Crystal & System & Functional & Result \\
\hline
Pm-3m MgAg(100)/P3121 GeO2(10-11) stack & - & r2SCAN+rVV10 & shortest nearest-neighbour distance across the interface 1.98 Å \\
2H-cuprous aluminate & (10-10) surface plane & DFT-r2SCAN & surface ionization potential (IP) 4.81 eV \\